Calculated properties

Task: estimate the GGA-PBE result for LaNi2 [P6/mmm].
Answer: conventional cell volume (3 atoms) 58.23 Å³

Q: What does HSE give for BaCd2S3 [Immm, No. 71]?
A: The conventional cell volume (12 atoms) is 292.6 Å³.

Task: estimate the r²SCAN result for VMoAs2 [Pmc2_1, No. 26].
Answer: conventional cell volume (8 atoms) 127.8 Å³ and volume per atom 15.98 Å³

Task: estimate the PET-OMAD-S (machine-learned potential) result for A15 Mo3Si [Pm-3n, No. 223].
Answer: conventional cell volume (Z = 2) 114.8 Å³

Task: estimate the r²SCAN result for Sr2TiPtO6 [I4/m, No. 87].
Answer: conventional cell volume (Z = 2) 241.8 Å³ and volume per atom 12.09 Å³

Q: What does r2SCAN+D4 give for Ga4TeSe2S [P3m1, No. 156]?
A: The conventional cell volume is 202.4 Å³ and the number of formula units Z is 1.

Task: estimate the DFT-LDA result for TlPS2TeSe [P1].
Answer: conventional cell volume (Z = 1) 158.7 Å³ and volume per atom 26.44 Å³

Task: estimate the r2SCAN+rVV10 result for Pd3Cu2Au4Sn [Pmmm, No. 47].
Answer: conventional cell volume (Z = 2) 310.0 Å³

Q: What does HSE06+D3(BJ) give for CaBi2O4 [C2/m, No. 12]?
A: The conventional cell volume is 453.7 Å³ and the number of formula units Z is 4.

Q: What does HSE give for CdMnS2 [R3m, No. 160]?
A: The conventional cell volume (hexagonal axes, Z = 3) is 286.4 Å³.

Q: What does PBE+D3 give for LiGaS2 [Pna21]?
A: The conventional cell volume (Z = 4) is 313.1 Å³.

Task: estimate the GGA-PBEsol result for Sr2CdF6 [Cmce, No. 64].
Answer: conventional cell volume 541.5 Å³, number of atoms in the cell 36 and volume per atom 15.04 Å³

Task: estimate the GGA-PBEsol result for W3Fe [R-3m, No. 166].
Answer: conventional cell volume (hexagonal axes) 175.0 Å³ and number of atoms in the cell 12

Q: What does r2SCAN+SOC give for Zr3N [P6_322, No. 182]?
A: The conventional cell volume (Z = 2) is 146.5 Å³.

Q: What does GGA-PBE give for WO3 [P4/nmm, No. 129]?
A: The conventional cell volume is 114.6 Å³ and the number of atoms in the cell is 8.

Q: What does r²SCAN give for ScMn2 [Ama2, No. 40]?
A: The conventional cell volume is 405.4 Å³ and the number of formula units Z is 8.